Task: estimate the r2SCAN+rVV10 result for the BeCdTe2 (110) surface in I-42d, No. 122.
Answer: surface semilocal IP 5.42 eV and semilocal electron affinity χ = E_vac − EC 3.22 eV

Q: What does HSE03 give for Au6Mg3CaLi2 in Cmmm, No. 65?
A: The V/N is 18.4 Å3/atom.

Q: What does r²SCAN give for BiLaO3 in Pnma, No. 62 (at 300 kelvin)?
A: The lattice contribution to the thermal conductivity is 3.5 W/(m K), the isotopically pure lattice thermal conductivity is 3.5 W/(m K), the lattice thermal conductivity including grain-boundary scattering (100 nm grains) is 2.7 W/(m K), the lattice heat diffusivity is 1.6 mm²/s, the volumetric specific heat at constant volume is 2.10 MJ/(m³ K) and the anharmonic phonon linewidth as a percentage of phonon frequency (weighted by heat capacity) is 2.7.

Q: What does r²SCAN give for PdMo4V5 in P4/mmm, No. 123?
A: The V/N is 14.4 Å3/atom.

Q: What does r²SCAN give for YbNaSiO4 in Pnma, No. 62 (at 600 kelvin)?
A: The lattice contribution to the thermal conductivity is 2.7 W/(m K), the isotopically pure lattice thermal conductivity is 2.7 W/(m K), the lattice thermal conductivity including grain-boundary scattering (100 nm grains) is 2.2 W/(m K), the lattice heat diffusivity is 0.93 mm²/s, the volumetric specific heat at constant volume is 2.94 MJ/(m³ K) and the anharmonic phonon linewidth as a percentage of phonon frequency (weighted by heat capacity) is 3.7.

Task: estimate the r²SCAN result for the half-Heusler RhHfSb (111) surface (top layer Sb, then Rh, from the bulk band edges).
Answer: surface EA 3.66 eV

Q: What does r2SCAN+rVV10 give for Sc2BaTe4 in Pnma, No. 62?
A: The energy above the convex hull is 0.0 meV/atom, the cohesive energy per atom is 4.62 eV atom⁻¹, the ρ is 5.49 g/cm3 and the heat of formation with spin-orbit effects included is -1.657 eV atom⁻¹.

Task: estimate the r²SCAN result for HfVPd6 in P4/mmm.
Answer: DOS at EF with SOC 0.27 per eV per atom

Task: estimate the r2SCAN+rVV10 result for Ga2BaTe4 in P4/nbm, No. 125 (at 600 kelvin).
Answer: lattice contribution to the thermal conductivity 0.95 W/(m K), isotopically pure lattice thermal conductivity 0.96 W/(m K), lattice thermal conductivity including grain-boundary scattering (100 nm grains) 0.75 W/(m K), lattice heat diffusivity 0.80 mm²/s, volumetric specific heat at constant volume 1.18 MJ/(m³ K) and anharmonic phonon linewidth as a percentage of phonon frequency (weighted by heat capacity) 3.2

Q: What does r²SCAN give for Ba3ScTi2O9 in P-3m1?
A: The magnetic moment on the titanium atom is -0.03 μ_B.

Task: estimate the r2SCAN+rVV10 result for diamminedichloroplatinum(II) in P-1, No. 2.
Answer: G 8.8 GPa, Young's modulus of elasticity 23.0 GPa, ν 0.31, ρ 4.01 g/cm3, hydrostatic bulk modulus 19.8 GPa and elastic anisotropy index Aᵁ 2.6
Experimentally, it has a density of 3.74 g/cm³ (cis isomer).

Q: What does GGA-PBEsol give for InAl3P2SbAs in Amm2 (at 6 GPa) (remark: without LO-TO splitting)?
A: The top zone-centre optical mode is 439 cm^-1.

Q: What does r2SCAN+rVV10 give for Bi2SnIn3Ca3 in P-62m, No. 189?
A: The In–Sn nearest-neighbor distance is 3.04 Å, the In–Bi nearest-neighbor distance is 3.17 Å and the Ca–Sn nearest-neighbor distance is 3.28 Å.

Q: What does r2SCAN with HSE06 band edges give for S vacancy in Cu2ZnSnSe3S in P1 (in the growth that favours it most) (remark: further charges may be stable)?
A: The E_form at the VBM (q = 0) is 1.25 eV.

Task: estimate the r2SCAN+rVV10 result for Ca3Se2S in Immm.
Answer: incompressibility 57 GPa

Q: What does r²SCAN give for Al3Ag5 in Pmm2, No. 25?
A: The DOS at the Fermi level is 0.30 per eV per atom.

Task: estimate the r²SCAN result for Au5Pd4Ti in P-1, No. 2.
Answer: bulk resistivity times mean free path along the axis where the product is largest 23.7 ×10⁻¹⁶ Ω m²

Q: What does r2SCAN with hybrid band edges give for the amorphous Nb0.7Ta0.3O2.14N0.24/4H-SiC insulator-semiconductor interface (remark: a learned potential made the glass; this method failed a lab check: barrier for electrons)?
A: The electron barrier from 4H-SiC into Nb0.7Ta0.3O2.14N0.24 is -0.245 eV.

Task: estimate the DFT-LDA result for PtRh in P-6m2.
Answer: density of states within about 0.2 eV of the Fermi energy 2.087 states/eV per atom, mean Fermi velocity ⟨vF⟩ 2.996 10⁵ m/s, polarization-averaged intraband plasma energy 7.376 eV, in-plane Drude plasma frequency 7.236 eV, Drude plasma energy ħω_p along the c axis 7.648 eV and product of resistivity and electron mean free path, averaged over directions 3.947 10⁻¹⁶ Ω m²

Task: estimate the r²SCAN result for NpGdRa2O6 in Fm-3m, No. 225.
Answer: E_f -3.35 eV atom⁻¹

Task: estimate the r²SCAN result for BaSnS3 in Pnma.
Answer: magnetic moment 0.00 Bohr magnetons per atom

Q: What does r2SCAN shifted to the HSE06 gap+SOC give for Hg4BiSe2Cl5 in P21/c, No. 14?
A: The calculated onset energy in excess of the band gap Eg is 0.12 eV, the optical absorption edge at 10 μm⁻¹ (direct transitions only) is 3.38 eV, the α_dir(589 nm) is 0.00 per μm and the photovoltaic efficiency limit of a 0.5 μm film from direct optical transitions is 7.9 %.

Task: estimate the r2SCAN+rVV10 with HSE06 band edges result for S vacancy in 2H-WS2 in P63/mmc.
Answer: zero-phonon transition energy for hole capture by the q = -1 defect 1.16 eV, Franck–Condon relaxation energy on hole trapping by the -1 charge state 0.10 eV, ⟨ħω⟩ (h⁺ capture, initial q = -1) 23 meV, lower limit of the Huang-Rhys parameter for hole capture at q = -1 4.2, classical hole capture barrier (q = -1) 2.91 eV and vertical emission energy for radiative hole capture by the -1 state 1.06 eV

Q: What does r²SCAN give for Tl-2212 (Tl-2212)?
A: The calculated band gap with SOC is 0.00 eV.